First-principles data

YRhGe3 in I4mm; r²SCAN; mass density 7.209 g/cm^3; average nearest-neighbor distance 2.541 angstrom; unit-cell parameter a 4.345 angstrom; unit cell dimension c 9.999 angstrom; avg. NN distance at the Rh site (5 neighbors) 2.404 angstrom
SrCrZr2N4 in Cmcm; r²SCAN; (ρλ)_max (worst transport axis) 87.7 ×10⁻¹⁶ Ω m²
Cu2SnGeAs4 in I-4; r²SCAN; shortest Cu–As bond length 2.35 angstrom; shortest Ge–As bond length 2.45 angstrom; shortest Sn–As bond length 2.64 angstrom
ErMoO4F in P21/c; r²SCAN; shortest Mo–O bond length 1.73 angstrom; shortest Er–F bond length 2.19 angstrom
Y4Se7 in P-42m; r²SCAN; average QTAIM atomic volume of Y 15.2 Å3; average QTAIM atomic volume of Se 29.2 Å3
K2HfSeS2 in Cmcm; r²SCAN+rVV10; hull distance 1 meV/atom; E_coh 4.58 eV atom⁻¹; mass density 3.85 g/cm^3; ΔHf (incl. SOC) -1.678 eV atom⁻¹
Nd(0001) (P63/mmc) on a VIr3(111) (Pm-3m) substrate; r²SCAN+rVV10; W_sep 3.88 J m⁻²; minimum interfacial distance 2.77 angstrom; ΔΦ (Nd relative to VIr3) -2.19 eV
ScAl3(100) (Pm-3m) on a Bi2OS2(001) (P4/nmm) substrate; r²SCAN+rVV10; minimum interfacial distance 2.61 angstrom
AlxGa1−xN (x = 0.1875)/AlxGa1−xN (x = 0.5625) heterostructure, (10−10) orientation, at the in-plane lattice constant of Al0.1875Ga0.8125N; HSE06 with spin–orbit coupling; conduction band lineup (Al0.5625Ga0.4375N measured from Al0.1875Ga0.8125N) 0.390 eV; calculated band gap of Al0.1875Ga0.8125N 3.62 eV; calculated band gap of Al0.5625Ga0.4375N 4.25 eV
LuN(100) (Fm-3m) on a Lu2Si2O7(110) (C2/m) substrate; r²SCAN+rVV10; W_sep 1.51 J m⁻²; minimum interfacial distance 2.21 angstrom; interface dipole barrier -0.559 eV
FrAgCu2Se2 in C2/m, +2% (010) biaxial strain; r²SCAN+D3(BJ); softest optical mode frequency at q = 0 (negative if unstable) 40.96 cm-1; mean high-frequency relative permittivity 4.865; mean long-wavelength refractive index 2.206
Y4Ga12Ge in Im-3m; r²SCAN; number of 4s electrons per germanium atom in filled states 1.5; DOS-weighted average of E − EF over occupied Ge 4s states -7.86 eV; number of 4p electrons per germanium atom in filled states 2.5; DOS-weighted average of E − EF over occupied Ge 4p states -3.99 eV
Ca3LaCr2Ti2O12 in P1; r²SCAN+U; bulk elastic modulus 190 GPa
Er5NiPb3 in P63/mcm; r²SCAN; volume 25.9 A^3/atom
C6H6OS4 in Cc; r²SCAN+rVV10; Pugh's ratio B/G 2.49; longitudinal wave speed cL 3.23 km s⁻¹; vt 1.65 km s⁻¹; average speed of sound 1.85 km s⁻¹; Debye temperature 237 K; lower limit of lattice thermal conductivity 0.67 W m⁻¹ K⁻¹
YNi4Pd8 in I4/mmm; r²SCAN; magnetic moment 0.37 Bohr magnetons per atom
HfSiO4 in I41/amd, F on O's site next to P on Si's site; PBE0 (remark: the host may rearrange around F_O(-1); some electrons of P_Si(-3) may be the host's own); binding energy Eb (positive = bound) for (F(O)-P(Si))⁻⁴ formed from F(O)⁻¹ + P(Si)⁻³ 1.54 eV
Zn2MnPd2O8 in C2/m, (310) slab, O-terminated, with O beneath; r²SCAN; surface energy σ 1.12 J m⁻²
Mn3GeCl8 in R-3m; r²SCAN+U+rVV10; volume 23.5 A^3/atom
Y2Ir2Al in Immm; r²SCAN; mean Bader charge on yttrium atoms 1.69 e; mean Bader charge on iridium atoms -2.49 e; mean Bader charge on aluminum atoms 1.60 e
Zr2Pt3CuSi4 in P-4m2; r²SCAN; principal component of the electric field gradient at the zirconium site 4.87 ×10²¹ V/m²; quadrupole asymmetry parameter for zirconium 0.16; magnitude of CQ(Zr) 20.7 MHz; highest Zr NQR frequency 6.19 MHz; principal component of the electric field gradient at the copper site 0.20 ×10²¹ V/m²; quadrupole asymmetry parameter for copper 0.00
Ba2Pt2Ag in Immm; r²SCAN; magnetic moment 0.00 Bohr magnetons per atom
WRuIr6 in P4/mmm; r²SCAN; average QTAIM atomic volume of W 11.9 Å3; average QTAIM atomic volume of Ru 12.7 Å3; average QTAIM atomic volume of Ir 14.9 Å3
Cr2TeO6, film, in (001) orientation,, around 9 Å in thickness; HSE06; magnetic moment 0.44 Bohr magnetons per atom
Sr2HfTaO6 in Fm-3m; r²SCAN; Sr 4d projected DOS at the Fermi level (states/eV per Sr atom) 0.074; Hf 5d projected DOS at the Fermi level (states/eV per Hf atom) 0.57; Ta 5d projected DOS at the Fermi level (states/eV per Ta atom) 1.12; O 2p projected DOS at the Fermi level (states/eV per O atom) 0.028
Au4Cd3Zn in P4/mmm; r²SCAN; rms electron velocity at the Fermi level 14.23 10⁵ m/s; a-axis plasma frequency 8.65 eV; ωp,b 8.65 eV; intraband plasma frequency for c-axis polarisation 7.72 eV
CaMg2Zn in Cmcm; r²SCAN; principal component of the electric field gradient at the calcium site 1.54 ×10²¹ V/m²; quadrupole asymmetry parameter for calcium 0.46; magnitude of CQ(Ca) 1.52 MHz; highest Ca NQR frequency 0.318 MHz; principal component of the electric field gradient at the magnesium site -0.76 ×10²¹ V/m²; quadrupole asymmetry parameter for magnesium 0.25
Ta4W3Rh in Pmmm; r²SCAN; color coordinate L* 82; redness (a*) 0.00; CIELAB b* 7; metric chroma C*ab 7
NaCeAu2P2 in P-3m1; r²SCAN; optical dielectric constant (real part, 633 nm) 12; imaginary permittivity ε″ at 633 nm 15
CH5O3P in P21/c; r²SCAN+rVV10; shortest H–O bond length 1.01 angstrom; shortest C–H bond length 1.09 angstrom; shortest P–O bond length 1.51 angstrom
CuGa3As2Se2 in P-4m2, at T = 600 K; r²SCAN; cubic force at classical thermal amplitudes (% of harmonic) 26; percentage of the inverse lifetime of heat-carrying phonons due to four-phonon collisions 20; percentage contribution of tunneling to thermal conductivity 3
CePdSb in P63/mmc; PBEsol; magnetic moment 0.33 Bohr magnetons per atom [experimental value: CePdSb (hexagonal): saturation moment per atom 0.4 μB (4.2 K, magnetization isotherm)]